r2SCAN meta-GGA predicts that tetragonal CaAlCmO4 [I4mm] has a mean Bader charge on calcium atoms of 1.58 e, a mean Bader charge on aluminum atoms of 2.59 e, an average Bader charge of Cm of 2.07 e and a mean Bader charge on oxygen atoms of -1.56 e.
r2SCAN+rVV10 predicts that monoclinic Y2Sb2O [C2/m] has a mean Bader charge on yttrium atoms of 1.88 e, a mean Bader charge on antimony atoms of -1.15 e and a mean Bader charge on oxygen atoms of -1.45 e.
r2SCAN+U+rVV10 gives monoclinic MnSnF4 [C2] a mean Bader charge on manganese atoms of 1.66 e, a mean Bader charge on tin atoms of 1.60 e and a mean Bader charge on fluorine atoms of -0.82 e.
r2SCAN meta-GGA predicts that monoclinic Ba3In4Sn2 [C2/m] has a mean Bader charge on barium atoms of 1.25 e, a mean Bader charge on indium atoms of -0.46 e and a mean Bader charge on tin atoms of -0.96 e.
r2SCAN+U gives rhombohedral CaNiPd3O8 [R-3m] a mean Bader charge on calcium atoms of 1.65 e, a mean Bader charge on nickel atoms of 1.36 e, a mean Bader charge on palladium atoms of 1.45 e and a mean Bader charge on oxygen atoms of -0.92 e.
r2SCAN meta-GGA predicts that orthorhombic Sr2Pd5In3 [Ibam] has a mean Bader charge on strontium atoms of 1.43 e, a mean Bader charge on palladium atoms of -0.76 e and a mean Bader charge on indium atoms of 0.30 e.
r2SCAN meta-GGA predicts that monoclinic Y2PtZn [P2_1/m] has a mean Bader charge on yttrium atoms of 1.62 e, a mean Bader charge on platinum atoms of -2.27 e and a mean Bader charge on zinc atoms of -0.98 e.
r2SCAN meta-GGA gives orthorhombic Pd3BiP [Pnma] a mean Bader charge on palladium atoms of -0.13 e, a mean Bader charge on bismuth atoms of 0.45 e and a mean Bader charge on phosphorus atoms of -0.07 e.